DFT results

Crystal, Symmetry, Method, Remark, Result
Y4MnS7, Cm, r2SCAN+rVV10, -, unit cell volume 522.7 Å³; number of formula units Z 2; volume per atom 21.78 Å³
VPt3S4Se4, No. 6, r2SCAN+D3(BJ), -, unit cell volume (12 atoms) 235.0 Å³
CaCrNiP2, No. 22, r²SCAN, -, cell volume V (20 atoms) 313.8 Å³
BaCu2(PO4)2, P-1, r2SCAN+U, -, unit-cell volume 160.5 Å³; number of formula units Z 1
Sn5C3Ge2, I-4m2, r²SCAN, -, volume of the unit cell 410.0 Å³; number of atoms in the cell 20
Hf4PtPd, No. 123, HSE06, -, unit-cell volume 116.9 Å³; number of atoms in the cell 6
InAsO4, No. 62, r2SCAN+rVV10, -, conventional cell volume 316.1 Å³; number of atoms in the cell 24; volume per atom 13.17 Å³
Ag8Cd15Al8IrO32, I-4, r²SCAN, -, cell volume V 1800 Å³; number of atoms in the cell 128
Rb2Na2ZrS3Se, No. 1, PET-OMat-S (machine-learned potential), -, volume of the unit cell (Z = 1) 338.1 Å³
RuPtCu2Al2, No. 42, GGA-PBEsol, -, cell volume 330.3 Å³; number of atoms in the cell 24
spinel ZnCr2Se4, -, r2SCAN+D3, D3 may have made this false, cell volume V (Z = 8) 1147 Å³
Fr8CmO6, P-1, r2SCAN+rVV10, -, unit cell volume (15 atoms) 446.6 Å³
TaAl, R-3m, GGA-PBE, -, "conventional cell volume (hexagonal axes, 6 atoms) 104.1 Å³"
CaAl2Si2, No. 139, r²SCAN, -, volume of the conventional unit cell 189.4 Å³; number of formula units Z 2
MoGaO4, No. 109, HSE12, -, conventional cell volume (Z = 4) 250.8 Å³
Au5Cu4, No. 139, SG4, -, volume of the unit cell 262.5 Å³; number of atoms in the cell 18
Mn2Co3Al, Cmmm, r²SCAN, -, cell volume (12 atoms) 142.3 Å³
Zr2Ti2C3, No. 12, PET-OMat-S (machine-learned potential), -, volume of the conventional unit cell (14 atoms) 188.3 Å³
HfTiRu4Ge2, No. 166, r²SCAN, -, conventional cell volume (hexagonal axes) 345.4 Å³; number of formula units Z 3
TiSTe, No. 24, MACE-MPA-0 (machine-learned potential), -, unit-cell volume (12 atoms) 386.8 Å³
AgAl5, No. 2, SevenNet-l3i5 (machine-learned potential), -, volume of the unit cell (Z = 1) 101.3 Å³
RbAuCdS2, No. 54, HSE06, -, unit cell volume 571.7 Å³; number of formula units Z 4
MgBe2P2, P-3m1, LDA, -, volume of the unit cell 68.40 Å³; number of formula units Z 1
Rb2Te3O7, No. 2, r²SCAN, -, unit-cell volume 466.6 Å³; number of atoms in the cell 24